Calculated properties

At the r2SCAN level, Ba6Si (P21/c) shows a volume of 56 Å³ per atom.

At the r2SCAN+rVV10 level, CsGdMnTe3 (Cmcm) shows a band centre from the valence band top (filled shells, Mn 3d) of -2.84 eV, an electrons per atom (filled shells, Te 5s) of 1.8, a band centre from the valence band top (filled shells, Te 5s) of -10.24 eV, an electrons per atom (filled shells, Te 5p) of 4.8 and a band centre from the valence band top (filled shells, Te 5p) of -1.69 eV.

At the r2SCAN+rVV10 level, C13H14O2S2 (P-1) shows an electron density of states mass of 6.7 m_e, an effective density of conduction states at 300 K of 4.4e+20 per cm³, a distance to the next conduction band of 0.09 eV, a hole mass of 13 m_e, a hole density of states mass of 7.8 m_e and an effective density of valence states at 300 K of 5.5e+20 per cm³.

At the HSE06 level, Hf4ZnGa (I422) shows a computed band gap of 0.0 eV.

At the r2SCAN+rVV10 level, Rb4Ce3HfSe8 (R-3m) shows a nearest neighbours (Hf–Se) of 2.75 Å, a nearest neighbours (Ce–Se) of 2.97 Å and a nearest neighbours (Rb–Se) of 3.37 Å.

According to HSE06+SOC, n-type carriers in ordered In0.75Al0.25N (Cm) has a Seebeck coefficient at 300 K (doping 1e+18 per cm³) of -248 μV/K, a Seebeck coefficient at 300 K (doping 1e+19 per cm³) of -91 μV/K and a Seebeck coefficient at 300 K (doping 1e+20 per cm³) of -25 μV/K.

At the r2SCAN with HSE06 band edges level, Sb on Ge's site in Na8GeAs4 (Fd-3m) (in the growth that favours it most) (remark: further charges may be stable) shows a formation energy with Fermi level at valence band top (charge +1) of -0.15 eV and a formation energy with Fermi level at valence band top (charge -1) of 2.04 eV.

According to r2SCAN, CuWO4 (P-1) has a magnetic moment of 0.0 μB per atom.

At the r2SCAN level, RbAlF4 (I4/mcm) shows an energy above hull of 6 meV/atom, a cohesive energy of 4.96 eV/atom and a density of 3.66 g/cm³.

At the HSE06 level, Cs2RbNbTe4 (I-42m) shows a computed least direct gap of 1.85 eV, a computed band gap with spin-orbit coupling of 1.69 eV and a computed least direct gap with spin-orbit coupling of 1.69 eV.

According to r2SCAN, Li2CdSiSe4 (I-4) has a hole mass (harmonic mean over directions) of 1.022 m_e.

At the SevenNet-0+D3(BJ) (machine-learned potential) level, Cs2UO2Cl4 (C2/m) (+1.5% (001) biaxial strain) shows an energy relative to the unstrained cell of 0.873 meV/atom and a mean in-plane stress, positive in tension of 0.308 GPa.

At the r2SCAN+rVV10 level, Sr2Bi (I4/mmm) shows a field gradient Vzz (Bi) of -8.40 ×10²¹ V/m², a field gradient's asymmetry (Bi) of 0.00, a quadrupole coupling size (Bi) of 85.7 MHz and a highest NQR line (Bi) of 14.3 MHz.

According to HSE06, Cu2Ga2STe3 (C2) has a lowest optical phonon at the zone centre (negative if imaginary) of 61.24 cm⁻¹.

According to r2SCAN, ZnScO2 (Pc) has a magnetic moment of 0.0 μB per atom.

According to r2SCAN shifted to the HSE06 gap, Ba9Sc2Si6O24 (R-3) has a refractive index at 589 nm (across c) of 1.79 and a refractive index at 589 nm (along c) of 1.81.